{"compound": "triclinic C6H12Li2O12S2", "space_group": "P-1", "method": "r²SCAN+rVV10", "isochoric specific heat at 298 K [J/(g K)]": 1.17}
{"compound": "monoclinic Cu2In2MgS5", "space_group": "Cm", "method": "DFT (r2SCAN)", "isochoric specific heat at 298 K [J/(g K)]": 0.419}